Calculated properties

* NiPdP (P4/nmm): r2SCAN meta-GGA unscreened plasma energy of free electrons 4.45 eV, lowest plasmon 19.17 eV, sunlight absorbed by an opaque piece 43 %, daylight through a 10 nm film 40 %, width of hyperbolic range 0.00 eV, mean interband ε2 from 800 to 2500 nm 31
* Mg6Sn5Bi (Immm): r2SCAN meta-GGA unscreened plasma energy of free electrons 8.60 eV, least unscreened plasma energy over polarisations 6.86 eV, lowest plasmon 12.81 eV, plasmonic quality −ε1/ε2 at 633 nm 0.68, sunlight absorbed by an opaque piece 20 %, daylight through a 10 nm film 21 %
* Sr2Ru5Ga9 (I4/mmm): r2SCAN meta-GGA unscreened plasma energy of free electrons 2.07 eV, lowest plasmon 15.57 eV, sunlight absorbed by an opaque piece 50 %, daylight through a 10 nm film 23 %, width of hyperbolic range 0.00 eV, mean interband ε2 from 800 to 2500 nm 25
* La3BiNSe (P21/m): r²SCAN+rVV10 unscreened plasma energy of free electrons 2.05 eV, least unscreened plasma energy over polarisations 1.75 eV, lowest plasmon 11.76 eV, sunlight absorbed by an opaque piece 70 %, daylight through a 10 nm film 50 %, width of hyperbolic range 0.00 eV
* Pt3Ge2 (Pnma): r2SCAN meta-GGA unscreened plasma energy of free electrons 3.74 eV, least unscreened plasma energy over polarisations 3.07 eV, sunlight absorbed by an opaque piece 41 %, daylight through a 10 nm film 25 %, mean interband ε2 from 800 to 2500 nm 40
* La3BiNTe (P21/m): r²SCAN+rVV10 unscreened plasma energy of free electrons 2.13 eV, least unscreened plasma energy over polarisations 1.83 eV, lowest plasmon 11.82 eV, sunlight absorbed by an opaque piece 70 %, daylight through a 10 nm film 49 %, width of hyperbolic range 0.00 eV
* Ag5Al (Cm): r2SCAN meta-GGA unscreened plasma energy of free electrons 6.79 eV, least unscreened plasma energy over polarisations 6.55 eV, plasmonic quality −ε1/ε2 at 633 nm 2.0, sunlight absorbed by an opaque piece 19 %, daylight through a 10 nm film 34 %, width of hyperbolic range 0.00 eV
* VFeB3 (Cmcm): r2SCAN meta-GGA unscreened plasma energy of free electrons 3.29 eV, least unscreened plasma energy over polarisations 2.21 eV, sunlight absorbed by an opaque piece 44 %, daylight through a 10 nm film 21 %, width of hyperbolic range 0.00 eV, mean interband ε2 from 800 to 2500 nm 34